DFT results

We ran CHGNet 0.3.0 (machine-learned potential) on Y<sub>2</sub>BiSbO<sub>7</sub> in Imma and found that its cell volume (Z = 4) is 621.5 Å³. When TlInCl<sub>2</sub> in P2<sub>1</sub>3 is calculated with r2SCAN+rVV10, the volume of the conventional unit cell (16 atoms) is 439.2 Å³. We ran r2SCAN on tetragonal KRb₃Pt₂H₄ in P4̄m2, #115 and found that its volume of the unit cell is 260.5 Å³, its number of atoms in the cell is 10 and its volume per atom is 26.05 Å³. When Pd2NiSb4 in R-3m is calculated with r2SCAN+rVV10, the volume of the conventional unit cell (hexagonal axes) is 436.8 Å³, the number of atoms in the cell is 21 and the volume per atom is 20.80 Å³. We ran PBE on Ca<sub>2</sub>ScNbO<sub>6</sub> in P4/mmm and found that its unit-cell volume (Z = 1) is 131.4 Å³. We ran r2SCAN on Hf<sub>2</sub>NbIn in Cmcm and found that its cell volume V (16 atoms) is 330.1 Å³ and its volume per atom is 20.63 Å³. We ran mBEEF on LaY<sub>3</sub>Si<sub>4</sub> in Cm and found that its unit cell volume (Z = 4) is 723.0 Å³. We ran r2SCAN on CaAl<sub>2</sub>O<sub>4</sub> in Cmcm and found that its cell volume (Z = 4) is 265.7 Å³. When LiNbO<sub>3</sub> in P4mm is calculated with PBEsol, the unit cell volume (Z = 1) is 62.12 Å³. We ran SevenNet-0 (machine-learned potential) on ZnGaAlO<sub>4</sub> in I-4 and found that its conventional cell volume (14 atoms) is 181.7 Å³. When VNbC<sub>2</sub> in P-6m2 is calculated with r2SCAN, the cell volume (4 atoms) is 40.34 Å³. When TcPt<sub>2</sub> in P-3m1 is calculated with optB86b-vdW, the volume of the unit cell is 44.73 Å³ and the number of atoms in the cell is 3. We ran r2SCAN on VFe<sub>4</sub>Co<sub>3</sub> in R-3m and found that its unit cell volume (hexagonal axes, Z = 3) is 279.8 Å³ and its volume per atom is 11.66 Å³. We ran r2SCAN on Cs3Ag3Bi2 in P-6m2 and found that its unit cell volume is 333.5 Å³, its number of atoms in the cell is 8 and its volume per atom is 41.69 Å³. We ran r2SCAN on Sc2Ni2Al in C2/c and found that its cell volume V (20 atoms) is 320.8 Å³ and its volume per atom is 16.04 Å³. We ran PBEsol on NbW3C2N2 in Pmm2 and found that its unit cell volume (Z = 1) is 82.79 Å³.